Computed values

Sc₂AsS (No. 129) by DFT-r2SCAN → volume of the conventional unit cell (8 atoms) 153.1 Å³
B8 BaO by vdW-DF2 → cell volume 88.64 Å³, number of formula units Z 2
ScZrN (No. 187) by MS1 → volume of the unit cell (6 atoms) 96.11 Å³
Li₃Cd (No. 225) by DFT (LDA) → unit cell volume (16 atoms) 259.4 Å³
Y₂Se₂Te (No. 71) by DFT-r2SCAN → cell volume V (Z = 2) 322.4 Å³
LiYS₂ (No. 166) by PET-OMAD-S (machine-learned potential) → unit-cell volume (hexagonal axes) 235.1 Å³, number of atoms in the cell 12
Mg2Hf3ZrIn2 (Fmmm) by PET-OMat-S (machine-learned potential) → volume of the conventional unit cell 689.4 Å³, number of atoms in the cell 32, volume per atom 21.54 Å³
TaMoS₂Se₂ (No. 156) by PBE+D3(BJ) → conventional cell volume (6 atoms) 115.7 Å³
Cs₄Pb₄Br₁₁Cl (No. 6) by DFT-PBEsol → unit cell volume 727.8 Å³, number of atoms in the cell 20
ZnHg₃S₄ (No. 186) by MACE-MPA-0 (machine-learned potential) → volume of the conventional unit cell 401.8 Å³, number of formula units Z 2
α-MoSi₂ by revPBE → volume of the conventional unit cell (Z = 2) 81.93 Å³, volume per atom 13.66 Å³
ZrCl2Br2 (P2/c) by r2SCAN+D3(BJ) → cell volume V (Z = 2) 303.6 Å³, volume per atom 30.36 Å³
NiAs-type AlAs by GFN1-xTB (tight binding) (remark: doubtful: it relaxed to a cell whose proportions differ from the given one's by over 8%) → volume of the unit cell (Z = 2) 67.00 Å³
FrHBr2 (C2/c) by r2SCAN+rVV10 → conventional cell volume 629.0 Å³, number of formula units Z 4
rhombohedral Bi₂Te₃ (No. 166) by r2SCAN+rVV10 → volume of the conventional unit cell (hexagonal axes) 525.9 Å³, number of atoms in the cell 15
NiAs-type TiS by DFT-r2SCAN → unit cell volume (Z = 2) 59.31 Å³
Mg2La3In4 (C2/m) by DFT-PBEsol → unit cell volume 493.6 Å³, number of atoms in the cell 18
Sn3SeTe2 (P-3m1) by DFT-r2SCAN → cell volume (Z = 2) 366.5 Å³, volume per atom 30.54 Å³
Sr₄Zr₃O₁₀ (No. 139) by PET-MAD-S 1.6 (machine-learned potential) → volume of the conventional unit cell 500.9 Å³, number of formula units Z 2, volume per atom 14.73 Å³
Tl₂TiBr₆ (No. 14) by r2SCAN+rVV10 → volume of the unit cell 537.7 Å³, number of formula units Z 2
In₂Y₃Al₃N₈ (No. 6) by DFT-PBE → unit cell volume 230.0 Å³, number of atoms in the cell 16
Hg2Mn3Se4Te (Imm2) by DFT-r2SCAN → conventional cell volume 568.5 Å³, number of atoms in the cell 20
In9Ga3Se9TeS2 (P31m) by PBE+D3(BJ) → unit cell volume 673.5 Å³, number of formula units Z 1
NiB (No. 63) by DFT (LDA) → volume of the conventional unit cell (8 atoms) 60.86 Å³
lithiowodginite (LiTa₃O₈) by DFT-PBEsol → unit cell volume 548.4 Å³, number of atoms in the cell 48
Nb₂Ru₃Al (No. 65) by optB88-vdW → volume of the conventional unit cell 183.0 Å³, number of atoms in the cell 12
TiW (No. 35) by DFT-r2SCAN → unit cell volume 194.9 Å³, number of atoms in the cell 12
LaMoAl₄ (No. 51) by DFT-PBEsol → unit-cell volume 233.0 Å³, number of formula units Z 2, volume per atom 19.42 Å³
Y₄PtGa₃ (No. 44) by DFT-PBEsol → volume of the conventional unit cell (16 atoms) 363.4 Å³, volume per atom 22.71 Å³
AsGaSc₂N₄ (No. 6) by DFT-PBEsol → unit-cell volume 105.0 Å³, number of formula units Z 1
Ta4VGeC4 (P3m1) by DFT-r2SCAN → cell volume 118.7 Å³, number of atoms in the cell 10, volume per atom 11.87 Å³
SnGe₄Si (No. 8) by DFT-PBEsol → unit-cell volume (12 atoms) 289.8 Å³